First-principles data

compound & symmetry & theory & remark & magnetic moment per formula unit [μB] \\
\hline
RbKCu2F8 & I-4 & r2SCAN & - & 0.00 \\
Ag2InGaS4 & I-4 & HSE06 & - & 0.00 \\
monoclinic CsWOF₆ & Cm, #8 & r²SCAN+rVV10 & - & 0.00 \\
tetragonal Ag₂₀Bi₃TcF₃₂ & I-4, #82 & r2SCAN & the magnetic order is undecided & 4.00 \\
cubic FeNi & Pm-3m, #221 & r2SCAN & - & 3.79 \\
tetragonal CoTi₂O₄ & I4₁/a, #88 & r²SCAN+U & - & 1.00 \\
rhombohedral BaLa₂O₄ & R-3m, #166 & r²SCAN+U & - & 0.00 \\
BaBi3O5Cl & Cm & HSE06 & - & 0.00 \\
rhombohedral SnGe₄Te₅ & R3m, #160 & r²SCAN+rVV10 & - & 0.00 \\
monoclinic LiAc₂TaO₆ & P2₁/c, #14 & r2SCAN & - & 0.00 \\
Ag16Sn7ReTe8S16 & Fmm2 & r²SCAN+rVV10 & - & 0.00 \\
ZrMnZn4 & F-43m & HSE06 & - & 1.21 \\
MgInGaTe4 & I-4 & r²SCAN+rVV10 & - & 0.00 \\
trigonal Ca₄In₂Te₅ & P-3m1, #164 & r2SCAN & - & 0.00 \\
Mg2RuCd & Fm-3m & r²SCAN+rVV10 & - & 0.00 \\
rhombohedral LiZnFeMo₃O₈ & R3m, #160 & r2SCAN & - & 0.00 \\
NbV2MoS6 & R3 & PBEsol & another spin order may be lower & 0.54 \\
Ta41Sb6Se10 & C2 & r2SCAN & - & 0.00 \\
orthorhombic CrGa₂Bi₂ & Ibam, #72 & PBEsol & another spin order may be lower & 1.96 \\
fct FePt & - & rSCAN & - & 3.54 \\
hexagonal FeTaS₂Te₂ & P-6m2, #187 & PBE & another spin order may be lower & 1.53 \\
rhombohedral CsY₃Te₄ & R-3m, #166 & r²SCAN+rVV10 & - & 0.00 \\
CsVOF3 & Pbam & r²SCAN+rVV10 & - & 0.00 \\
tetragonal Ni₄FePt₃ & I4/mmm, #139 & PBEsol & another spin order may be lower & 6.69 \\
monoclinic LiNb₂O₃(OH) & P2₁/m, #11 & r2SCAN & - & 0.00 \\
hexagonal CsBeNbO₄ & P6₃, #173 & r2SCAN & - & 0.00 \\
triclinic BaSbF₇ & P-1, #2 & r2SCAN & - & 0.00 \\
NiMn5(PO4)6 & R3 & r²SCAN+U & - & 11.00 \\
hexagonal RbVBr₃ & P6₃/mmc, #194 & r²SCAN+rVV10 & - & 0.00 \\
monoclinic MgNiO₂ & C2/m, #12 & r²SCAN+U & - & 0.00 \\
NbMoAl6 & P4/mmm & r2SCAN & - & 0.00 \\
tetragonal FePd₃ & I4/mmm, #139 & LDA & - & 4.00 \\